Calculated properties

Compound	Theory	Remark	Hole barrier [eV]
a-ZrO$_2$/crystalline Ni$_3$Al interface, interfacial oxygen 7 nm⁻²	r2SCAN with HSE06 band edges	a learned potential made the glass; doubtful	2.919